SevenNet-l3i5 (machine-learned potential) predicts that B1 scandium nitride has a cell volume of 91.77 Å³ and a number of formula units Z of 4.

r²SCAN+rVV10 gives PtAu2 in P-3m1 a cell volume (3 atoms) of 49.23 Å³.

PBEsol predicts that AgLiCdO2 in C2/m has a cell volume of 252.7 Å³ and a number of formula units Z of 4.

r²SCAN predicts that Ti2AgN in P-3m1 has a cell volume of 109.0 Å³, a number of atoms in the cell of 8 and a volume per atom of 13.63 Å³.

r²SCAN+rVV10 predicts that Gd3AlO in Pm-3m has a cell volume of 108.0 Å³, a number of atoms in the cell of 5 and a volume per atom of 21.60 Å³.

r²SCAN gives CuFeVO5 in C2/c a cell volume of 373.1 Å³ and a number of atoms in the cell of 32.

PBEsol predicts that BeCu2I4 in I-42m has a cell volume of 395.4 Å³ and a number of formula units Z of 2.

CAM-B3LYP predicts that CaO2 (calcium peroxide) in Pna21 has a cell volume (Z = 4) of 149.9 Å³ and a volume per atom of 12.49 Å³.

r²SCAN predicts that Mn2BeB5 in Cm has a cell volume (16 atoms) of 123.0 Å³ and a volume per atom of 7.690 Å³.

N12 gives GaGe2Sb in I-42d a cell volume of 415.4 Å³, a number of formula units Z of 4 and a volume per atom of 25.97 Å³.

r²SCAN gives LaPdZn2 in Cmcm a cell volume of 318.4 Å³ and a number of atoms in the cell of 16.

HSE06+D3 predicts that TiGe2N4 in R-3m has a cell volume (hexagonal axes) of 228.5 Å³ and a number of formula units Z of 3.

r²SCAN+U gives BaCo3Al2O7 in Cm a cell volume (26 atoms) of 320.6 Å³.

PBEsol predicts that BaCa3Au6Cu2 in R3m has a cell volume (hexagonal axes) of 732.3 Å³, a number of formula units Z of 3 and a volume per atom of 20.34 Å³.

PBEsol gives Ca3CoO6 in Fm-3m a cell volume (Z = 4) of 488.4 Å³ and a volume per atom of 12.21 Å³.

RPBE+U gives Ca3VSe4 in Pm-3m a cell volume (8 atoms) of 208.5 Å³.